Crystal; Symmetry; Theory; Cell volume V (hexagonal axes, 120 atoms) [Å³]
rhombohedral Ba3SrZr2Nb2O12; R-3, #148; r2SCAN; 1788